crystal  symmetry  experiment  method  remark  E_form [eV atom⁻¹]
V6O13  C2/m  formation enthalpy -4420 kJ/mol, or -2.41 eV/atom (298 K)  r2SCAN  -  -2.6
Ba3GeO5  I4/mcm  -  r2SCAN  -  -2.7
La6MoO12  R-3  -  HSE06  -  -3.3
FeCo4Ni4  I4/mmm  -  PET-OMat-S (machine-learned potential)  -  0.0
vacancy-ordered double perovskite Cs₂TeI₆  -  -  PBEsol  -  -1.0
Ti₆CoBi₂  P-62m, #189  -  PBEsol  -  -0.3
InSn  I4₁md, #109  -  r2SCAN  -  0.1
svyatoslavite (CaAl₂Si₂O₈)  -  CaAl2Si2O8 (anorthite, P-1): formation enthalpy -4228.7 kJ/mol (298 K, from the elements, adjusted for consistency with phase equilibria)  r2SCAN  -  -3.2
Cs₂Sm₂USe₆  C2/m, #12  -  r2SCAN+rVV10  -  -1.9
GdCdGa  P-62m, #189  -  r2SCAN  -  -0.6
CsTlZrF₆  P312, #149  -  WC  doubtful: it includes the strain energy of another functional's geometry  -3.1
Ti6CuSe2  P-62m  -  r2SCAN  -  -0.6
ZrRuZn4  F-43m  -  r2SCAN  -  -0.4
Nb₅Se₄  I4/m, #87  -  HSE06  -  -0.8
Ca₃Rh₂Ga₄  C2/m, #12  -  r2SCAN  -  -0.6
BaYAgS₃  Cmcm, #63  -  r2SCAN  -  -1.9
CaFeHf₂N₄  Cmcm, #63  -  r2SCAN  -  -1.4
ZrGeO₄  P-4m2, #115  -  SCAN  doubtful: it includes the strain energy of another functional's geometry  -2.6
RaPoO₃  P2₁/m, #11  -  r2SCAN+rVV10  -  -1.9
NaTlFe₂Te₄  C2, #5  -  PET-OMat-S (machine-learned potential)  doubtful: it relaxed to a cell whose proportions differ from the given one's by over 8%  -0.2
GaSbF₆  C2/m, #12  -  r2SCAN  -  -2.6
Ag₄AlGa₃S₈  C2, #5  -  r2SCAN  -  -0.7
K₂La₂Zn₁₃  R-3m, #166  -  r2SCAN+rVV10  -  -0.2
Y₃AlO₆  R3, #146  -  PBEsol  -  -3.5